When lanthanum yttrium oxide (LaYO₃) [P3m1] is calculated with HSE06+BSE (remark: doubtful), the binding energy of the lowest Q = 0 exciton is 0.646 eV, the energy of the first bright exciton is 5.263 eV and the refractive index n at 589 nm with electron-hole interaction is 2.198.
When Mg2Hg4Se5S [Cm] (+1.5% biaxial strain in the (100) plane, other dimensions held) is calculated with ωB97X, the calculated energy band gap is 5.20 eV.
When Mg₈Pd₂Ru [Immm] is calculated with r2SCAN, the abs. cross section per particle volume (small sphere in water, 400–700 nm) is 19 μm²/μm³ and the abs. cross section per particle volume (small sphere in water, 700–1350 nm) is 5.2 μm²/μm³.
We ran r2SCAN on V6CrRh [Cmmm] and found that its net magnetic moment μ is 0.00 Bohr magnetons per atom.
When Cl₃HMn [P1̄] is calculated with r2SCAN+U+rVV10, the mh* along a is 0.68 m0.
When the (101̄1) surface of hexagonal diamond silicon [P6₃/mmc] (4.4 Å film, hydrogen-capped) is calculated with TASK, the surface electron affinity χ is 2.93 eV.
When Rh3Sb [P63/mmc] is calculated with r2SCAN, the average QTAIM atomic volume of Rh is 15.0 Å³ and the average QTAIM atomic volume of Sb is 15.7 Å³.
When ordered Sr₀.₅Ca₀.₅CO₃ [Pmc2₁] is calculated with r2SCAN, the average electron effective mass is 1.10 m0.
We ran HSE06 on SbH₃C₂O₄F₆ [Cc] and found that its calculated smallest direct gap is 5.34 eV, its calculated electronic band gap Eg with SOC included is 5.27 eV and its calculated spin-orbit-corrected direct band-gap energy is 5.34 eV.
We ran r2SCAN shifted to the HSE06 gap on GaIr₂Nb₂Sb [I4̄2d] and found that its index of refraction at 589 nm for light polarized perpendicular to the c-axis is 5.86 and its refractive index along the c axis at 589 nm is 5.69.
We ran r2SCAN on Ni3Rh2 [R-3m] and found that its crystal density is 10.44 g/cm3, its ΔE vs. competing phases is 43 meV atom⁻¹, its atomisation energy per atom is 4.93 eV/atom and its density of states at the Fermi energy is 0.95 per eV per atom.
We ran r2SCAN on CuNbSi [P4/nmm] and found that its average QTAIM atomic volume of Nb is 14.8 Å³, its average QTAIM atomic volume of Cu is 11.7 Å³ and its average QTAIM atomic volume of Si is 15.3 Å³.
When Ag₂CdS₄Sn [I4̄2m] is calculated with r2SCAN+rVV10, the average volume per atom is 24.2 Å³/atom.
When the (2 0 1̄) surface of Mg₂N₃Nb [C2/c] is calculated with r2SCAN, the surface energy σ is 1.00 J/m2.
We ran r2SCAN on In₆O₁₂Po [R3̄] and found that its shortest Po–O bond length is 2.04 angstrom and its shortest In–O bond length is 2.10 angstrom.
When a neutral missing nitrogen atom (next to 1 B) in Al₃BN₂P₂ [P3m1] (32-atom cell) is calculated with PBEsol, the density of states within about 0.4 eV of the Fermi energy is 0.152 states/eV per atom.
When the (1 0 0) surface of ordered Zr₀.₇₅Ti₀.₂₅O₂ [P2₁] is calculated with r2SCAN+rVV10, the surface energy σ is 1.67 J/m2.
When K₄O₃Sn [Pbca] is calculated with r2SCAN, the valence-band separation Ev1 − Ev2 is 0.00 eV.
When a missing aluminum atom neighboring calcium replacing aluminum in α-aluminum oxide [R3̄c] is calculated with HSE06 (remark: Ca_Al–v_Al(-4) may not be converged; Ca_Al–v_Al can rearrange into a lower defect; v_Al can rearrange into a lower defect), the pairing energy ((Ca_Al-V_Al)⁻⁴ formed from Ca_Al⁻¹ + V_Al⁻³, positive = bound) is -0.78 eV.
We ran r2SCAN+rVV10 on KHC₄O₄F₂ [Pbcm] and found that its elastic constant C11 is 30.3 GPa, its elastic constant C12 is 22.7 GPa, its elastic constant C13 is 17.7 GPa, its elastic constant C22 is 32.6 GPa, its elastic constant C23 is 14.9 GPa and its elastic constant C33 is 46.9 GPa.
When GaPtRuTi [I4̄m2] is calculated with r2SCAN, the bulk modulus K is 224 GPa.
We ran r2SCAN on Pd₃RhZr₈ [P4/mmm] and found that its ħω_p is 3.86 eV, its root-mean-square Fermi velocity is 4.07 ×10⁵ m/s, its λ × ρ0 is 14.5 ×10⁻¹⁶ Ω m², its ħω_p,min is 2.66 eV, its maximum Drude plasma frequency is 4.33 eV and its resistivity–mean free path product along the best axis is 11.9 ×10⁻¹⁶ Ω m².
When the (1 1 2̄) surface of ordered Hf₀.₅Ti₀.₅O₂ [C2] is calculated with r2SCAN, the surface energy σ is 0.88 J/m2.
When Ba2MgPd4As3 [P-4m2] is calculated with r2SCAN, the crystal density is 7.43 g/cm3.
We ran r2SCAN on Ga₂Sr₅ [C2/c] and found that its bulk modulus K is 20 GPa.
When AlGa₅N₆ [P3m1] is calculated with DD-r2SCANH, the calculated energy band gap is 4.05 eV.
When B2 PtTi [Pm3̄m] is calculated with PBEsol, the extinction coefficient κ (λ = 589 nm) is 1.792.
When LiMnSb [P4/nmm] is calculated with r2SCAN, the convex hull distance ΔE_hull is 20 meV atom⁻¹, the atomisation energy per atom is 2.95 eV/atom, the crystal density is 4.51 g/cm3 and the spin-orbit-corrected formation energy per atom is -0.495 eV/atom.
We ran r2SCAN on ordered Ba₀.₇₅Sr₂.₂₅AlO₄F [P422] and found that its √⟨u_c²⟩ of O at 298 K is 0.083 angstrom, its rms vibrational amplitude of oxygen in a direction perpendicular to c at 298 K is 0.099 angstrom, its √⟨u_c²⟩ of F at 298 K is 0.110 angstrom and its rms vibrational amplitude of fluorine in a direction perpendicular to c at 298 K is 0.088 angstrom.
We ran r2SCAN+rVV10 on Na2TcBr6 [P21/c] and found that its convex hull distance ΔE_hull is 0.0 meV atom⁻¹, its atomisation energy per atom is 3.11 eV/atom and its crystal density is 4.24 g/cm3.
We ran r2SCAN+rVV10 on ordered Hg₀.₈Cd₀.₂S [P3m1] and found that its convex hull distance ΔE_hull is 36 meV atom⁻¹, its atomisation energy per atom is 2.28 eV/atom, its crystal density is 7.00 g/cm3 and its spin-orbit-corrected formation energy per atom is -0.323 eV/atom.
When Te₃V [P2₁/c] is calculated with HSE06, the calculated energy band gap is 0.89 eV.